[SevenNet-0 (machine-learned potential)] Ru2CoNiAl4 (I-4m2): volume of the unit cell (32 atoms) = 410.9 Å³
[r2SCAN meta-GGA] bismuth trichloride (BiCl3) (Cmcm): volume of the unit cell (Z = 4) = 422.1 Å³, volume per atom = 26.38 Å³
[r2SCAN+rVV10] Sn2BrCl3 (C2/m): volume of the unit cell = 752.4 Å³, number of formula units Z = 4
[HSE06 hybrid DFT] Sc4CSb2 (I4/mmm): volume of the unit cell = 290.9 Å³, number of atoms in the cell = 14